Computed values

Compound  Symmetry  Method  Unit cell volume (Z = 4) [Å³]
ScC$_2$  C2/m  LDA  126.6